DFT-r2SCAN gives SrMn6Ge6 (Cmmm) a distance to the convex hull of 128 meV per atom, a cohesive energy per atom of 3.59 eV per atom, a Fermi-level density of states of 0.52 per eV per atom, a bare Sommerfeld coefficient of 16.0 mJ/(mol K²) and a density of 6.43 g/cc. r2SCAN+rVV10 gives ordered LaGa0.5Al0.5Br (P3m1) a distance to the convex hull of 0.0 meV per atom, a cohesive energy per atom of 4.46 eV per atom, a Fermi-level density of states of 0.38 per eV per atom, a bare Sommerfeld coefficient of 2.73 mJ/(mol K²) and a density of 4.99 g/cc.